crystal	space group	method	elastic constant (C44) [GPa]	elastic constant (C55) [GPa]	elastic constant (C66) [GPa]
orthorhombic Ti₂Nb₃B₆	Cmmm, #65	r2SCAN meta-GGA	225	261	213
Sm3OsO7	Cmcm	r2SCAN meta-GGA	67.0	97.9	85.4